| Crystal | Symmetry | System | Theory | Remark | Result |
|---|---|---|---|---|---|
| Ca4Pd3Sb8 | P-4m2 | - | r²SCAN+rVV10 | - | imaginary part of the interband dielectric function at 3 eV 3.3; imaginary part of the interband dielectric function at 5 eV 7.1 |
| trigonal BaLuO6Br | P312 | - | HSE06+BSE | doubtful | binding energy of the first direct exciton 1.347 eV |
| hexagonal BaC8 | P6/mmm | - | DFT-r2SCAN | - | imaginary part of the interband dielectric function at 3 eV 1.4; imaginary part of the interband dielectric function at 5 eV 2.0 |
| monoclinic RbNpCl5 | C2/c | - | r²SCAN+rVV10 | - | me* (4° from [001]) 15 m₀ |
| Fm-3m ZrB12(100) on Pna21 MgSiN2(010), fit 2 | - | - | r²SCAN+rVV10 | this method failed a lab check: work of separation | W_sep 3.57 J/m² |
| monoclinic Li2CeSe3 | C2/m | - | DFT-r2SCAN | - | energy above the convex hull 33 meV atom⁻¹; E_coh 4.09 eV/atom; mass density 4.68 g/cm³ |
| rhombohedral CsBaSrO6I | R3 | - | DFT-PBEsol | - | frequency of the lowest Γ-point optical mode (negative values denote imaginary frequencies) 41.11 1/cm; orientationally averaged electronic relative permittivity εr,∞ 3.383; static refractive index n(0) averaged over directions 1.839; ne − no -0.070 |
| orthorhombic Rb2Pt3Te4 | Fmmm | - | r²SCAN+rVV10 shifted to the HSE06 gap | - | long-wavelength refractive index 3.00; ion-clamped dielectric constant 9.02; index of refraction at 589 nm 4.05; static electronic birefringence 0.146; birefringence at 589 nm 0.842; direct absorption edge (α = 1 μm⁻¹) 1.63 eV |
| monoclinic C2H6Se6 | P21/c | -0.5% [010] uniaxial strain | HSE06+D3 | - | computed bandgap energy 1.38 eV |
| PtCu4Au | Immm | - | DFT-r2SCAN | - | mean Bader basin volume V_Bader of Pt 18.0 Å3; mean Bader basin volume V_Bader of Cu 11.0 Å3; mean Bader basin volume V_Bader of Au 17.7 Å3 |
| AgNpZrS4 | Imma | - | DFT-r2SCAN | - | volume 24.3 Å^3/atom |
| cubic HfZr3Zn4 | Im-3m | - | DFT-PBEsol | - | computed bandgap energy 0.00 eV |
| Ti4CoNi3 | P-1 | P-1 order with 50% unlike pairs | r²SCAN+rVV10 | - | volume 13.2 Å^3/atom |
| La5NiGa2 | Pbam | - | DFT-r2SCAN | - | size of the Ga NMR quadrupolar coupling CQ 7.64 MHz; frequency of the uppermost Ga NQR line 4.07 MHz |
| cubic ZnPd2Cu | Fm-3m | under biaxial strain of +1.6% in the (110) plane | DFT (LDA) | - | electronic DOS in a window of about ±0.2 eV centered on the Fermi energy 0.180 states/eV per atom; average Fermi velocity 9.305 10⁵ m/s |
| orthorhombic KCuZrTe3 | Pnma | - | DFT-r2SCAN | - | net magnetization 0.00 μB/atom |
| tetragonal spinel Cu2GeO4 | - | Cu_Ge–Ge_Cu double antisite, charge: 0 | DFT-r2SCAN | - | formation energy of a pair of neighbouring anti-site defects 2.56 eV |
| orthorhombic KCuHfS3 | Cmcm | - | r²SCAN+rVV10 | - | volume 20.8 Å^3/atom |
| orthorhombic InAlS3 | Cmc21 | at a temperature of 600 K | r²SCAN+rVV10 | - | cutoff frequency for 50% of the phonon heat transport 59 1/cm; cutoff frequency for 90% of the phonon heat transport 133 1/cm |
| orthorhombic Sc3Zn11 | Immm | - | DFT-r2SCAN | - | absorption cross section per unit volume of a small sphere in water from 400 to 700 nm 18 μm²/μm³; absorption cross section per unit volume of a small sphere in water from 700 to 1350 nm 4.7 μm²/μm³ |
| MnSnMoO6 | P42nm | - | r²SCAN + SOC | - | Mn orbital magnetic moment (spin quantization axis along c) -0.018 μB; Mo orbital magnetic moment (spin quantization axis along c) -0.035 μB; manganese orbital moment m_orb for S ∥ a -0.010 μB; molybdenum orbital moment m_orb for S ∥ a -0.032 μB |
| monoclinic SrMg11Ni | C2/m | - | DFT-r2SCAN | - | product of resistivity and electron mean free path along the least favourable axis 15.8 ×10⁻¹⁶ Ω m² |
| tetragonal SrTiN2 | P4/nmm | - | r²SCAN+rVV10 | - | formation energy from the elements -1.67 eV/atom |
| orthorhombic Al4CO4 | Cmc21 | Si_Al, 8b lattice site, (x, y, z) = (0.23, 0.34, 0.79), growth limit where this defect forms most easily | r²SCAN with HSE06 band edges | - | formation energy in the +1 charge state with the Fermi level at the valence band maximum -1.61 eV; formation energy in the -1 charge state with the Fermi level at the valence band maximum 7.92 eV |